Simulation summary

Formula; Space group; System; Functional; Remark; Result
HfNiSi2; Immm; -; r²SCAN; -; "CIE 1976 lightness 76; CIELAB red-green coordinate a* -4; CIELAB b* 5; C* (CIELAB color) 6"
BaYb2Si3O10; P21/m, #11; -; r²SCAN; -; "Ba-site Vzz 10.5 ×10²¹ V/m²; EFG asymmetry (Ba) 0.33; magnitude of the Ba quadrupole coupling constant 60.1 MHz; highest Ba NQR frequency 30.6 MHz"
LaMg3Cu8; R3m, #160; -; r²SCAN; -; "bare plasma frequency ωpl 3.68 eV; root-mean-square Fermi velocity 3.58 ×10⁵ m/s; ρλ 14.8 ×10⁻¹⁶ Ω m²; smallest intraband plasma frequency 3.14 eV; maximum Drude plasma frequency 4.58 eV; ρ0λ along the best axis 9.84 ×10⁻¹⁶ Ω m²"
NaSn3P3; Pmc21, #26; -; r2SCAN+rVV10; -; mean atomic volume 26.3 A^3/atom
Y5PdSe4; C2/m, #12; -; r²SCAN; -; "number of electrons in occupied 4d states per Y atom 2.1; number of electrons in occupied 4d states per Pd atom 9.2; DOS-weighted average of E − EF over occupied Pd 4d states -3.62 eV; number of electrons in occupied 4p states per Se atom 4.6; DOS-weighted average of E − EF over occupied Se 4p states -4.92 eV"
ZnSi0.125Sn0.875P2; I-42d, #122; randomly mixed alloy; r²SCAN; -; "ΔE_mix 7.3 meV/atom; solid-solution interaction parameter W 0.268 eV per shared site; density ρ 4.40 g/cm3; departure of the cell volume from Vegard's law (positive if larger) 0.0 %"
RbK3Pa2Se6; C2/m, #12; -; r2SCAN+rVV10; -; effective mass of electrons 16.00 mₑ
NiMn2O8; P-3, #147; -; r2SCAN+U+rVV10 shifted to the HSE06 gap; -; "theoretical blueshift of the absorption onset from the bandgap 0.18 eV; coefficient of direct absorption for 589 nm light 0.00 per μm; photovoltaic efficiency limit of a 0.5 μm film from direct optical transitions 13.0 %"
W4SiO12; C2/c, #15; temperature: 300; Boltzmann equation in r2SCAN+U; -; "r2SCAN+U BTE mode-averaged phonon linewidth normalized by frequency at 300 K 7.12 %; κC/(κP + κC) at T = 300 K (r2SCAN+U phonon BTE) 53.58 %"
GaHfSe; P4/nmm, #129; -; r²SCAN; -; "position of the reflectivity dip 510 nm; R at the reflectance dip 33 %"
CuGeAsS; R3m; -; r²SCAN; -; "modulus of rigidity 40.1 GPa; E-modulus 102 GPa; lateral contraction ratio ν 0.28; density ρ 5.04 g/cm3; K 76.2 GPa; AU 0.61"
CsAgUS3; Cmcm; -; r2SCAN+rVV10; -; "spin splitting between the valence band edges 1.04 eV; energy of the other spin channel's band edge above the conduction band minimum 1.15 eV"
C22H18Cr2HgO10; P-1; -; r2SCAN+rVV10; -; theoretical Eg^dir (with SOC) 2.72 eV
Pb2O3; P21/c, #14; V_O center, position 4e, fractional coordinates 0.37, 0.13, 0.76, with the crystal's decomposition phases as atomic reservoirs; r2SCAN with HSE06 band edges; further charges may be stable; ΔHf (EF = E_VBM + Eg/2) 1.20 eV
TaNb6W3; P21/m, #11; -; r²SCAN; -; "density ρ 12.40 g/cm3; energy relative to competing phases 30 meV/atom; E_coh per atom 7.06 eV per atom; DOS at the Fermi level 0.95 per eV per atom"
Cu2InGaSe4; I-42m; -; r²SCAN; -; "bandgap pressure coefficient αP 49.3 meV/GPa; theoretical ∂Eg/∂(ln V) -3.24 eV; theoretical rate of change of the minimum vertical gap with the natural logarithm of volume -3.24 eV; K 65.7 GPa"